Calculated properties

- V2BC (Cmcm): DFT-r2SCAN density of states at the Fermi level 0.49 per eV per atom